{"formula": "BiFO6Ta2", "sg": "Imma", "xc": "r2SCAN", "average Bader volume of Bi [Å3]": 17.3, "average Bader volume of Ta [Å3]": 9.0, "average Bader volume of O [Å3]": 14.5, "average Bader volume of F [Å3]": 17.4}